Calculated properties

We ran DFT (r2SCAN) on CaPt4P2 (space group P42/mnm) and found that its nearest-neighbour Pt–P distance is 2.40 Å and its nearest-neighbour Ca–P distance is 2.99 Å.
When tetragonal barium peroxide (001) covered by tetragonal niobium phosphide (001) is calculated with r2SCAN+rVV10, the smallest cross-interface atomic separation is 1.77 Å.
We ran DFT (r2SCAN) on Al₃Ge₂O₁₄SbSr₃ (space group P321) (evaluated at temperature T = 300 K) and found that its frequency at 50% cumulative lattice thermal conductivity is 61 cm⁻¹ and its frequency at 90% cumulative lattice thermal conductivity is 290 cm⁻¹.
When Bi₄PbTe₇ (space group P-3m1) is calculated with r2SCAN+rVV10, the root mean square atomic displacement (Pb, ∥ c, 298 K) is 0.128 Å, the root-mean-square displacement of lead perpendicular to the c axis at 298 K is 0.115 Å, the root mean square atomic displacement (Bi, ∥ c, 298 K) is 0.130 Å, the root-mean-square displacement of bismuth perpendicular to the c axis at 298 K is 0.112 Å, the root mean square atomic displacement (Te, ∥ c, 298 K) is 0.113 Å and the root-mean-square displacement of tellurium perpendicular to the c axis at 298 K is 0.103 Å.
When CoNaSe₃V (space group P2₁/m) is calculated with DFT (r2SCAN), the Co 3d contribution to N(E_F) in states per eV per Co atom is 0.44, the V 3d contribution to N(E_F) in states per eV per V atom is 0.60 and the Se 4p contribution to N(E_F) in states per eV per Se atom is 0.18.
When substitutional Sn on the Bi site in BiCa₂O₆V (space group Cmc2₁) is calculated with r2SCAN with HSE06 band edges, the charge-state transition level (0/+1) referenced to the VBM is 2.05 eV, the donor ionization energy (0/+1) is 2.15 eV, the acceptor ionization energy (-1/0) is 2.23 eV and the charge-state transition level (-1/0) under the CBM is 1.97 eV.
We ran r2SCAN+U on 1:2 ordered perovskite barium cobalt niobate and found that its shear elastic modulus is 77 GPa and its modulus of elasticity is 198 GPa.
When a (101)-oriented Ba₃Gd₂O₇ surface (space group I4/mmm) (O termination above Ba) is calculated with DFT (r2SCAN), the work function φ is 4.24 eV.
When substitutional Sb on the Te site (site 1 of 3) in Pt₂Se₃Te₃Ti (space group P3m1) (1 out of 12) is calculated with rVV10, the D(E) averaged from about 0.4 eV below to about 0.4 eV above E_F is 0.517 states/eV per atom, the spin polarization near E_F is 25.22 %, the total magnetization of the cell is 1.432 μB and the largest on-site spin moment is 0.380 μB.
When CdS₄Se₂Zn₅ (space group P3m1) is calculated with DFT (r2SCAN), the orientationally averaged effective hole mass (harmonic average) is 0.410 m_0.
We ran AM05 on CsAuCl₄ (caesium tetrachloroaurate) (space group C2/c) and found that its theoretical bandgap is 1.88 eV.
When Li9NSe3 (space group Pm-3m) (on the lattice of Li9NS3) is calculated with DFT (PBEsol), the median energy of optical transitions is 6.206 eV.
When S₂Sc₃Te₂ (space group C2/m) is calculated with DFT (PBEsol), the ΔH_f is -1.62 eV/atom.
We ran r2SCAN with HSE06 band edges on substitutional Li on the Mg site in Ba₂MgSi₂O₇ (dibarium magnesium disilicate) (space group C2/c) (optimal growth conditions for forming the defect) (remark: further charges may be stable) and found that its energy of defect formation with the Fermi level at the gap centre is 0.04 eV.
When a (111)-oriented CuF₆Ir surface (space group P-1) (half a plane of F termination above 2 F and CuIr, from the bulk band edges) is calculated with hybrid DFT (HSE06), the surface ionization energy is 8.61 eV.
When Pnma Cs2S(100) on I-42d CuGaSe2(103) is calculated with r2SCAN+rVV10, the work of separation is 0.482 J m-2, the smallest cross-interface atomic separation is 2.10 Å and the interface dipole (ID) is -2.03 eV.